First-principles data

Crystal, Symmetry, Functional, Long-wavelength refractive index, High-frequency dielectric constant, RI at 589 nm, Direct optical absorption onset E_onset at 1 μm⁻¹ [eV], Theoretical absorption edge offset above E_g [eV], Direct optical absorption onset E_onset at 10 μm⁻¹ [eV]
Pu₃PbTl₄O₁₂, Im3̄m, r²SCAN shifted to the HSE06 gap, 2.56, 6.53, 3.17, 2.19, 0.16, 2.22